orthorhombic perovskite cadmium hafnate by a fit to the RPA's screening (on r²SCAN's bands) -> inverse range of the screening 1.45 Å⁻¹
Y2TeS2 (Immm) by a fit to the RPA's screening (on r²SCAN's bands) -> inverse range of the screening 1.21 Å⁻¹